Simulation summary

| crystal | space group | functional | result |
|---|---|---|---|
| CsCuWO4 | F-43m, no. 216 | r²SCAN+U | conventional cell volume 646.5 Å³; number of formula units Z 4 |
| Cd3HgSeTe3 | Cm, no. 8 | PBE | conventional cell volume 556.8 Å³; number of atoms in the cell 16 |
| Ca3VCAs2 | P-6m2, no. 187 | PBEsol | conventional cell volume 150.9 Å³; number of atoms in the cell 7 |
| LiCuH2 | P4/mmm, no. 123 | MACE-MPA-0 (machine-learned potential) | conventional cell volume (Z = 1) 33.29 Å³ |
| alpha-GeSe | Pnma | rev-vdW-DF2 | conventional cell volume (8 atoms) 189.0 Å³ |
| Cu5AlO3S | P4mm, no. 99 | r²SCAN+rVV10 | conventional cell volume 114.6 Å³; number of formula units Z 1; volume per atom 11.46 Å³ |
| SmLuSi | I4/mmm, no. 139 | SevenNet-l3i5 (machine-learned potential) | conventional cell volume 307.3 Å³; number of atoms in the cell 12; volume per atom 25.61 Å³ |
| TlS | R-3m, no. 166 | r2SCAN | conventional cell volume (hexagonal axes, 12 atoms) 303.7 Å³ |
| Ba4Al | I4/m | r2SCAN | conventional cell volume (10 atoms) 525.9 Å³ |
| Ta4NbFe | C2/m, no. 12 | r2SCAN | conventional cell volume 201.6 Å³; number of atoms in the cell 12; volume per atom 16.80 Å³ |
| Be2Mg2OTe3 | P-4m2, no. 115 | r2SCAN | conventional cell volume 178.0 Å³; number of atoms in the cell 8 |
| Mn3Ag2 | I4/mmm, no. 139 | HISS | conventional cell volume (10 atoms) 185.6 Å³ |